{"compound": "Cr3Tl2Te6", "space_group": "C2/m", "method": "DFT-r2SCAN", "unit cell volume (Z = 2) [Å³]": 665.5}
{"compound": "Ir9Ce2La", "space_group": "R3m", "method": "DFT (LDA)", "volume of the unit cell (hexagonal axes) [Å³]": 630.3, "number of atoms in the cell": 36}
{"compound": "Dy2TbLi3Se6", "space_group": "C2/m", "method": "DFT-r2SCAN", "unit cell volume (Z = 2) [Å³]": 556.1}
{"compound": "rubidium hexafluoroplatinate(IV)", "space_group": "P-3m1", "method": "DFT-r2SCAN", "unit cell volume (9 atoms) [Å³]": 146.2}